DFT results

hexagonal Sc3AuAl3Ge2 (P-62m) by DFT (r2SCAN) -> elastic constant (C11) 154 GPa, elastic constant (C12) 79.2 GPa, elastic constant (C13) 68.6 GPa, elastic constant (C33) 189 GPa, elastic constant (C44) 73.3 GPa
orthorhombic MgMn2Se3 (Immm) by DFT (r2SCAN) -> elastic constant (C11) 128 GPa, elastic constant (C12) 40.0 GPa, elastic constant (C13) 43.6 GPa, elastic constant (C22) 129 GPa, elastic constant (C23) 41.3 GPa, elastic constant (C33) 126 GPa
tetragonal HgCd3Te4 (P-4m2), mercury vacancy (V(Hg)), in the growth that favours it most by r²SCAN+rVV10 with HSE06 band edges -> formation energy with Fermi level in mid gap 1.04 eV
tetragonal SmCo2Ge2 (I4/mmm) by DFT (r2SCAN) -> nearest neighbours (Co–Ge) 2.34 Å, nearest neighbours (Sm–Ge) 3.15 Å
rhombohedral Y2CoAl3 (R-3m) by DFT (r2SCAN) -> states at the Fermi level 0.53 per eV per atom
CrOF3 (P41) by r²SCAN+U -> formation energy -2.27 eV/atom
cubic Ta4Co2C (Fd-3m), neutral carbon vacancy (V(C)), C-rich by DFT (r2SCAN) -> unrelaxed formation energy 2.86 eV, change of net moment -0.3 μB
trigonal VPtS3Te (P3m1) by r²SCAN+rVV10 (remark: without LO-TO splitting) -> highest zone-center phonon frequency 345 cm-1